First-principles data

VCr3Al (#8) by HSE06 hybrid DFT → theoretical band gap 0.0 eV
Hf2GeSiTe2 (Pccm) by phonons alone in r²SCAN, at 300 K → mean free path of electrons at 300 K in r2SCAN 17.1 nm
Sr(H2PO2)2 (#15), mobile holes (h⁺) by HSE06 + SOC → highest power factor over relaxation time (300 K) 11 ×10¹⁰ W/(m K² s), highest power factor over relaxation time (600 K) 18 ×10¹⁰ W/(m K² s), highest power factor over relaxation time (900 K) 18 ×10¹⁰ W/(m K² s)
AuSnAs (C2), holes by HSE06 + SOC → highest power factor over relaxation time (with a coefficient of at least 100 microvolt per K, 300 K) 7.4 ×10¹⁰ W/(m K² s), highest power factor over relaxation time (with a coefficient of at least 100 microvolt per K, 600 K) 32 ×10¹⁰ W/(m K² s)
calciotantite (CaTa4O11), Ca 2p photoelectron line, reference: calcium, in space group 225 by r2SCAN meta-GGA → binding energy from the valence band top 344.37 eV, binding energy shift -1.83 eV, initial state part of the shift -4.44 eV, screening part of the shift 2.61 eV
CaZn2GaAl (I-4m2) by GGA-PBEsol → density of states within about 0.4 eV of the Fermi level 0.343 states/eV per atom
LaTiTa3O11 (#5) by r2SCAN meta-GGA → mean electron mass 6.50 electron masses
ML TiS3/TiN (110) interface by r²SCAN+rVV10 (remark: the sheet didn't stay whole) → unrelaxed work of separation 2.826 J/m², spacing 2.376 Å, work function of the contact 3.072 eV, change of vacuum level on adding the sheet 1.939 eV
LiIBr2 (P63/mmc) by rev-vdW-DF2 (remark: without LO-TO splitting) → top optical phonon 237 cm⁻¹
stibnite Sb2S3 (#62), substitutional Ge impurity at the S site (2-fold site), 1 in 24 by vdW-DF-C09 (remark: doubtful: it includes the strain energy of another functional's geometry) → substitution energy 1.9 eV
Zr4Mn3Rh (#47) by r2SCAN meta-GGA → nearest neighbours (Zr–Mn) 2.86 Å, nearest neighbours (Zr–Rh) 2.86 Å
Sr4Zr4O11 (#1) by r2SCAN meta-GGA → electronic permittivity 5.75, ionic permittivity 41.5, refractive index 2.40, birefringence 0.172, reflectance below the gap 0.169, electronic polarisability 40.7 Å³ per formula unit
MnFe2SnN (#123) by r2SCAN meta-GGA → volume 13 Å³ per atom
SbAsSe3 (#62), substitutional Sn impurity at the As site, in the growth that favours it most by r²SCAN+rVV10 with HSE06 band edges (remark: further charges may be stable) → formation energy with Fermi level at valence band top (charge +1) -0.35 eV, formation energy with Fermi level at valence band top (charge 0) 0.40 eV, formation energy with Fermi level at valence band top (charge -1) 1.09 eV
D019 Mn3Ge (30-31) by r2SCAN meta-GGA → surface energy 1.3 J/m²
CuIn5Se4S4 (P-42m) by HSE06 + SOC → undoped Seebeck coefficient (a, 900 K) -663 μV/K, undoped Seebeck coefficient (c, 900 K) -688 μV/K
CaRh2Ge2 (100) (#139), 6.2 Å film by r²SCAN+rVV10 → density of states within about 0.2 eV of the Fermi level 0.554 states/eV per atom
Ba2Ca2As2O (#139) by HSE06 + SOC → undoped Seebeck coefficient (600 K) -100 μV/K, undoped Seebeck coefficient (900 K) -108 μV/K
Mg3ZnO4 (#221) by HSE06 hybrid DFT → theoretical band gap 4.2 eV
Gd3OSF5 (#6) by r²SCAN shifted to the HSE06 gap → refractive index at 589 nm (at 58° from c) 1.89, refractive index at 589 nm (at 29° from a) 1.90, refractive index at 589 nm (along b) 1.96
NaLiTlCl3 (#11) by r²SCAN+rVV10 shifted to the HSE06 gap → refractive index at 589 nm (at 35° from c) 1.78, refractive index at 589 nm (along b) 1.82, refractive index at 589 nm (at 20° from a) 1.84
TaNbN2 (#44) by GGA-PBEsol → lowest optical phonon at the zone centre (negative if imaginary) 195.8 cm⁻¹
V4Cr3Fe2 (#164) by r2SCAN meta-GGA → net moment 0.0 μB per atom
BaSnS3 (#62) by phonons at Γ and the response to a field (r²SCAN+rVV10) → static permittivity, as AMSET was given it 15.7, polar phonon's effective energy 31 meV